Calculated properties

## Ca4YSe5 in #139
r2SCAN+rVV10 results
energy above the hull (EAH): 9 meV per atom
energy of cohesion: 4.94 eV per atom
total density of states (TDOS) at E_F: 0.16 per eV per atom
band value of the electronic specific heat coefficient: 3.9 mJ/(mol K²)
density ρ: 4.25 g cm⁻³

## RbCu4S3 in #123
PET-OMAD-S (machine-learned potential) results
lowest optical phonon frequency at Γ (imaginary shown as negative): 55.19 cm⁻¹
mean coefficient of linear thermal expansion at room temperature: 33.38 ppm/K
Grüneisen coefficient at a temperature of 300 K: 2.137
isobaric heat capacity C_p at room temperature: 200.96 J/(mol K)
third-law entropy at 298.15 K: 320.24 J/(mol K)

## Cr2Fe5SiB2 in P4/mbm
r²SCAN results
energy above the hull (EAH): 165 meV per atom
energy of cohesion: 4.83 eV per atom
total density of states (TDOS) at E_F: 0.41 per eV per atom
band value of the electronic specific heat coefficient: 9.8 mJ/(mol K²)
density ρ: 7.24 g cm⁻³

## Y3PdZn in #69
r²SCAN results
energy above the hull (EAH): 78 meV per atom
energy of cohesion: 4.04 eV per atom
total density of states (TDOS) at E_F: 0.71 per eV per atom
band value of the electronic specific heat coefficient: 8.35 mJ/(mol K²)
density ρ: 5.97 g cm⁻³